Calculated properties

| Formula | Symmetry | System | Method | Remark | Result |
|---|---|---|---|---|---|
| MgNiY | C2/m, monoclinic | - | r2SCAN | - | field gradient Vzz (Y) 3.43 ×10²¹ V/m²; field gradient's asymmetry (Y) 0.53; field gradient Vzz (Mg) -0.83 ×10²¹ V/m²; field gradient's asymmetry (Mg) 0.77; quadrupole coupling size (Mg) 4.02 MHz; highest NQR line (Mg) 1.10 MHz |
| yttrium scandate | Pnma, orthorhombic | V(O) defect, Wyckoff 8d, x = 0.19, y = 0.57, z = 0.69 | r2SCAN with HSE06 band edges | further charges may be stable | transition level above valence band (+2/+1) 3.25 eV; transition level below conduction band (+2/+1) 3.08 eV; transition level above valence band (+1/0) 4.04 eV; transition level below conduction band (+1/0) 2.29 eV; transition level above valence band (0/-1) 5.31 eV; transition level below conduction band (0/-1) 1.02 eV |
| Br6CdCsLa | P-31c, trigonal | - | r2SCAN+rVV10 | - | mean electron effective mass 1.20 electron masses |
| Br4CeCs2I2 | I4/mmm, tetragonal | - | HSE06 | - | theoretical band gap 2.08 eV |